Simulation summary

With HSE06, we obtain for Zn_Ga-Hf_Ga in monoclinic Ga2O3 a binding energy E_b for Fermi level at the host's own trapped hole's level (positive if bound) of -0.27 eV, a binding energy E_b for E_F at midgap (positive if bound) of 0.56 eV, a binding energy E_b for E_F at the CBM (positive if bound) of 0.56 eV and a binding energy E_b for neutral pair from neutral constituents (positive if bound) of 3.76 eV.
Calculations on Mg_Zr-Hf_Zr in monoclinic ZrO2 with PBE0 yield a binding energy E_b for Hf_Zr^{×} + Mg_Zr^{×} ⇌ (Hf_Zr-Mg_Zr)^{×} (positive if bound) of 0.00 eV and a binding energy E_b for Hf_Zr^{×} + Mg_Zr′′ ⇌ (Hf_Zr-Mg_Zr)′′ (positive if bound) of 0.03 eV.